First-principles data

With r2SCAN+U, we obtain for Co₂Fe₃W(PO₄)₆ (R3) a B/G ratio of 2.58, a longitudinal wave velocity of 7.44 km s⁻¹, a transverse acoustic velocity of 3.76 km s⁻¹, an average speed of sound of 4.22 km s⁻¹, a θ_D of 545 K and a minimum lattice contribution to the thermal conductivity of 1.6 W m⁻¹ K⁻¹.